AM05 run on Ti2AlC MAX phase in P63/mmc finished: cell volume (Z = 2) = 108.7 Å³